Calculated properties

ZrHf3C4 in Pm-3m by linear response in r2SCAN => electron-phonon coupling λ in r2SCAN 0.19